Task: estimate the r2SCAN result for Zr63Ta37 amorphous alloy (remark: a learned potential made the glass; some cells are partly ordered; this method failed its lab check).
Answer: total thermal conductivity at 300 K 5.98 W/(m K), electronic thermal conductivity at 300 K 5.46 W/(m K) and vibrational thermal conductivity at 300 K 0.52 W/(m K)

Q: What does r2SCAN give for Ni50W30B20 amorphous alloy (remark: a learned potential made the glass; this method failed its lab check)?
A: The total thermal conductivity at 300 K is 5.21 W/(m K), the electronic thermal conductivity at 300 K is 4.61 W/(m K) and the vibrational thermal conductivity at 300 K is 0.60 W/(m K).